Within DFT-r2SCAN, the (103) surface of CeRu2P2 (I4/mmm) (ending in Ru over P) is found to have a sphere-integrated magnetic moment of the topmost cerium atoms of 0.89 μ_B.
The (010) surface of VSe4 (C2/c) (ending in Se over 2 Se) was studied in r²SCAN+rVV10, where its sphere-integrated magnetic moment of the topmost vanadium atoms equals 1.17 μ_B.
Within r²SCAN+U, a (001)-oriented surface of Sr2Cr3O8 (#2) (Sr termination above 4 O) is found to have a sphere-integrated magnetic moment of the topmost chromium atoms of 1.74 μ_B.
A (100)-oriented surface of LaFeO3 perovskite (#62) (2 O termination above La) was studied in r²SCAN+U, where its sphere-integrated magnetic moment of the topmost iron atoms equals 3.77 μ_B.
Within DFT-r2SCAN, a (10-14)-oriented surface of BaMo2(PO4)3 (#167) (2 O termination above Mo) is found to have a sphere-integrated magnetic moment of the topmost molybdenum atoms of 1.32 μ_B.
A (100)-oriented surface of PuGa6 (#125) (half a plane of PuGa2 termination above 2 Ga) was studied in DFT-r2SCAN, where its sphere-integrated magnetic moment of the topmost plutonium atoms equals 5.14 μ_B.
A (10-1)-oriented surface of groatite (NaCaMn2(HPO4)2(PO4)) (O (out of MnPO2) termination above O, MnPO (out of MnPO2) and O) was studied in r²SCAN+U, where its sphere-integrated magnetic moment of the topmost manganese atoms equals 4.04 μ_B.